r²SCAN + spin-orbit coupling run on W3Se2S4 (space group P3m1) (remark: The undoped crystal's own electrons and holes change the coefficient by 10 μV/K or more up to 10¹⁹ per cm³ at 900 K, and the second set's often at heavier doping and lower temperature too. Those values hang on the gap, and on giving electrons and holes the same relaxation time. r2SCAN usually makes a gap too narrow. HSE06 gives these bands a gap of 1.06 eV) finished: undoped a-axis Seebeck coefficient at 600 K = -208 uV/K, undoped a-axis Seebeck coefficient at 900 K = -172 uV/K
HSE06 + spin-orbit coupling run on Y3NTe3 (space group P21/c) finished: Seebeck coefficient along the most conductive principal axis at 900 K without doping = 527 uV/K, S (undoped, second-best conducting axis, 900 K) = 298 uV/K, zero-doping Seebeck coefficient at 900 K in the third most conductive principal direction = 352 uV/K
r²SCAN + spin-orbit coupling run on shandite-type Pb2Pd3S2 (remark: The undoped crystal's own electrons and holes change the coefficient by 10 μV/K or more up to 10²¹ per cm³ at 300 K, up to 10²¹ at 600 K and up to 10²¹ at 900 K, and the second set's often at heavier doping and lower temperature too. Those values, of which some even have their sign reversed, hang on the overlap, and on giving electrons and holes the same relaxation time. r2SCAN can close a real gap) finished: undoped Seebeck coefficient at 300 K = -19 uV/K, undoped Seebeck coefficient at 600 K = -32 uV/K, undoped Seebeck coefficient at 900 K = -38 uV/K
r²SCAN + spin-orbit coupling run on ZrGeTe4 (space group Cmc21) (remark: The undoped crystal's own electrons and holes change the coefficient by 10 μV/K or more up to 10¹⁹ per cm³ at 600 K and up to 10¹⁹ at 900 K, and the second set's often at heavier doping and lower temperature too. Those values, of which some even have their sign reversed, hang on the gap, and on giving electrons and holes the same relaxation time. r2SCAN usually makes a gap too narrow. HSE06 gives these bands a gap of 0.62 eV) finished: undoped Seebeck coefficient at 300 K = -40 uV/K, undoped Seebeck coefficient at 600 K = -47 uV/K, undoped Seebeck coefficient at 900 K = -27 uV/K
r²SCAN + spin-orbit coupling run on Ag3CrO4Cl (space group P4/nmm) (remark: The undoped crystal's own electrons and holes change the coefficient by 10 μV/K or more up to 10¹⁸ per cm³ at 900 K, and the second set's often at heavier doping and lower temperature too. Those values hang on the gap, and on giving electrons and holes the same relaxation time. r2SCAN usually makes a gap too narrow. HSE06 gives these bands a gap of 2.25 eV) finished: undoped Seebeck coefficient at 900 K = 270 uV/K
r²SCAN + spin-orbit coupling run on InAgF4 (space group P21/c) (remark: The undoped crystal's own electrons and holes change the coefficient by 10 μV/K or more up to 10¹⁸ per cm³ at 900 K, and the second set's often at heavier doping and lower temperature too. Those values hang on the gap, and on giving electrons and holes the same relaxation time. r2SCAN usually makes a gap too narrow. HSE06 gives these bands a gap of 2.61 eV; The holes are so heavy that they may hop rather than move in bands, which the calculation assumes) finished: Seebeck coefficient along the most conductive principal axis at 900 K without doping = -580 uV/K, S (undoped, second-best conducting axis, 900 K) = -577 uV/K, zero-doping Seebeck coefficient at 900 K in the third most conductive principal direction = -674 uV/K
HSE06 + spin-orbit coupling run on Ru3Zr2Sb2 (space group R3m) finished: undoped Seebeck coefficient at 900 K = 534 uV/K
HSE06 + spin-orbit coupling run on scandium(III) selenide (space group R-3) finished: undoped a-axis Seebeck coefficient at 900 K = 344 uV/K, Seebeck coefficient Sc of the undoped material at 900 K = 593 uV/K
HSE06 + spin-orbit coupling run on MoTaN (space group P4/nmm) finished: undoped a-axis Seebeck coefficient at 300 K = 2 uV/K, undoped a-axis Seebeck coefficient at 600 K = 6 uV/K, undoped a-axis Seebeck coefficient at 900 K = 9 uV/K, Seebeck coefficient Sc of the undoped material at 300 K = -3 uV/K, Seebeck coefficient Sc of the undoped material at 600 K = -5 uV/K, Seebeck coefficient Sc of the undoped material at 900 K = -6 uV/K
HSE06 + spin-orbit coupling run on Tl3SbS3 (space group R3m) finished: undoped Seebeck coefficient at 900 K = -344 uV/K
HSE06 + spin-orbit coupling run on InZnF3 (space group Cmcm) finished: undoped Seebeck coefficient at 600 K = 9 uV/K, undoped Seebeck coefficient at 900 K = -12 uV/K
r²SCAN + spin-orbit coupling run on antimonselite (antimony selenide) (remark: The undoped crystal's own electrons and holes change the coefficient by 10 μV/K or more up to 10¹⁸ per cm³ at 900 K, and the second set's often at heavier doping and lower temperature too. Those values hang on the gap, and on giving electrons and holes the same relaxation time. r2SCAN usually makes a gap too narrow. HSE06 gives these bands a gap of 1.31 eV) finished: undoped b-axis Seebeck coefficient at 600 K = -658 uV/K, undoped b-axis Seebeck coefficient at 900 K = -440 uV/K, Seebeck coefficient Sc of the undoped material at 600 K = 98 uV/K, Seebeck coefficient Sc of the undoped material at 900 K = 33 uV/K